DFT results

TiCrSe2 in P-3m1 by DFT (PBE) → volume of the conventional unit cell 72.29 Å³, number of atoms in the cell 4
Cd4S3Te in P3m1 by DFT (PBEsol) → volume of the conventional unit cell 215.7 Å³, number of formula units Z 1
SnPbTe₂ in R3m by CHGNet 0.3.0 (machine-learned potential) → volume of the conventional unit cell (hexagonal axes, Z = 3) 410.8 Å³
Ca₂TeF₂ in I4/mmm by DFT (PBEsol) → volume of the conventional unit cell (Z = 2) 190.7 Å³
BaAgAuSiTe3Se in P1 by DFT (PBEsol) → volume of the conventional unit cell (Z = 1) 236.1 Å³, volume per atom 29.52 Å³
ordered K₀.₂₅Rb₀.₇₅SrBi in I4mm by HSE06 hybrid DFT → volume of the conventional unit cell (24 atoms) 1147 Å³, volume per atom 47.77 Å³
Ni₂Nb in Fd3̄m by SevenNet-l3i5 (machine-learned potential) → volume of the conventional unit cell (Z = 8) 312.5 Å³
SmPd3Te4 in Pm-3n by r2SCAN meta-GGA → volume of the conventional unit cell 423.8 Å³, number of atoms in the cell 16